compound & symmetry & system & theory & result & observed \\
\hline
ordered Al$_{0.5}$Ga$_{0.5}$ & C2/m & 2 + 2 superlattice & DFT-r2SCAN & density 4.566 g/cm^3; mean NN distance 2.704 angstrom; unit-cell edge length a 8.339 angstrom; cell length b 2.805 angstrom; c-axis lattice parameter 6.015 angstrom; conventional unit-cell parameter β 90.22 ° & - \\
AlIrRhTi & I-4m2 & - & DFT-PBEsol & lowest optical-branch frequency at the BZ center (negative for an imaginary mode) 140.4 cm-1 & - \\
film of cubic TiC (100) on cubic SnF$_3$ (100) & - & - & r²SCAN+rVV10 & shortest film–substrate distance 2.10 angstrom; interface dipole barrier -1.71 eV & - \\
Fe5(PO4)4 & P-1 & - & r²SCAN+U & conduction-band density-of-states effective mass 19 m₀; CB effective density of states at 300 K 2.2e+21 per cm³; splitting between the lowest CB and the next like-spin CB 0.01 eV; valence-band density-of-states effective mass 30 m₀; valence band effective density of states N$_v$ at 300 K 4.2e+21 per cm³; valence-band separation E$_{v1}$ − E$_{v2}$ within the VBM spin channel 0.00 eV & - \\
orthorhombic BaSi$_2$ & Pnma & - & DFT-r2SCAN & hull distance 0.0 meV per atom; cohesion energy 4.25 eV atom⁻¹; density 3.63 g/cm^3 & density 3.68 g/cm³ (orthorhombic BaSi2 type) \\
GeSi6C & Amm2 & - & DFT-r2SCAN & longest Ge bond length in the first coordination shell 2.368 angstrom & - \\
BaGa$_2$Ge$_2$La & P-3m1 & - & DFT-r2SCAN & enthalpy of formation -0.74 eV atom⁻¹ & - \\
MnRu2Ir5 & I4/mmm & - & DFT-r2SCAN & real dielectric function ε$_1$(633 nm) -18; absorptive part ε$_2$ of the complex permittivity for 633 nm light 43 & - \\
Ga2SeS & P-3m1 & - & r²SCAN+rVV10 & minimum optical phonon frequency at q = 0 20 cm-1; highest optical phonon frequency for q → 0 including the nonanalytic term 343 cm-1; out-of-plane static dielectric constant 5.67 & - \\
LaZnBiO & P4/nmm & - & DFT-r2SCAN & in-plane (ab) hole effective mass 0.21 m₀; hole mass parallel to the c-axis 1.6 m₀ & - \\
Mg$_9$Rh$_4$Sc$_{11}$ & Cmmm & - & DFT-r2SCAN & EFG V$_{zz}$ (Rh) 5.70 ×10²¹ V/m²; EFG asymmetry parameter η at the Rh site 0.77 & - \\
tavorite-type CoFLiO$_4$S & - & - & r²SCAN+U and HSE06 & wavenumber of the most intense infrared band 1145 cm-1; absolute infrared intensity of the most intense band 967 km/mol; sum of infrared (IR) band intensities 4298 km/mol; highest polar LO phonon frequency 1245 cm-1 & - \\